Crystal & Symmetry & System & Functional & Remark & Result \\
\hline
IrN2 & P21/c & +2.4% uniaxial strain along [010] & DFT-HSE06 & - & lowest optical phonon at the zone centre (negative if imaginary) 180.0 cm⁻¹ \\
Cd$_3$MgTe$_4$ & #25 & +1.2% shear strain between [001] and [010] & PET-OMat-S (machine-learned potential) & - & lowest optical phonon at the zone centre (negative if imaginary) 32.26 cm⁻¹ \\
SbSO & #139 & - & HISS & - & lowest optical phonon at the zone centre (negative if imaginary) -141.4 cm⁻¹ \\
Pb$_4$Al$_4$Sc$_3$Y & #8 & - & DFT-PBEsol & - & lowest optical phonon at the zone centre (negative if imaginary) 53.91 cm⁻¹ \\
HfPd2Mn & I4/mmm & - & DFT-r2SCAN & doubtful: differences from other cells or methods may come from unequal k-meshes, smearings or other settings & lowest optical phonon at the zone centre (negative if imaginary) 116.4 cm⁻¹ \\
HgZnCd$_2$Be$_2$S$_6$ & #8 & +1.5% shear strain between [100] and [010] & DFT-r2SCAN & - & lowest optical phonon at the zone centre (negative if imaginary) 25.01 cm⁻¹; mean electronic relative permittivity 5.786; long-wavelength refractive index (mean over directions) 2.405 \\
Ag3PSe4 & P-43m & - & MACE-MPA-0 (machine-learned potential) & - & lowest optical phonon at the zone centre (negative if imaginary) 11.62 cm⁻¹ \\
InCuSiS$_4$ & #82 & +1% biaxial strain in the (001) plane, other dimensions held & r2SCAN+D4 & - & lowest optical phonon at the zone centre (negative if imaginary) 84.47 cm⁻¹; mean electronic relative permittivity 6.220; long-wavelength refractive index (mean over directions) 2.494 \\
Ba2AuTlO4 & P4/mmm & - & MACE-MPA-0 (machine-learned potential) & - & lowest optical phonon at the zone centre (negative if imaginary) -63.85 cm⁻¹ \\
Lu2CCl2 & R-3m & - & DFT (LDA) & - & lowest optical phonon at the zone centre (negative if imaginary) 95.45 cm⁻¹ \\
MgSn$_4$S$_5$ & #166 & - & DFT-r2SCAN & - & lowest optical phonon at the zone centre (negative if imaginary) -26.70 cm⁻¹ \\
CoC2N2S2 & C2/m & - & rVV10 & doubtful & lowest optical phonon at the zone centre (negative if imaginary) 45.26 cm⁻¹ \\
VZn$_2$Se$_4$ & #82 & - & MACE-MPA-0 (machine-learned potential) & - & lowest optical phonon at the zone centre (negative if imaginary) 62.70 cm⁻¹ \\
Ni$_2$Nb & #71 & +3.6% biaxial strain in the (001) plane, other dimensions held & vdW-DF-cx & doubtful: the differences between the cells may be largely numerical noise or rounding & lowest optical phonon at the zone centre (negative if imaginary) 146.8 cm⁻¹ \\
CuCaO$_2$ & #123 & +3% biaxial strain in the (100) plane & SOGGA & - & lowest optical phonon at the zone centre (negative if imaginary) -37.62 cm⁻¹ \\
Hf$_3$S$_2$ & #139 & - & r2SCAN+D3(BJ) & - & lowest optical phonon at the zone centre (negative if imaginary) 87.97 cm⁻¹ \\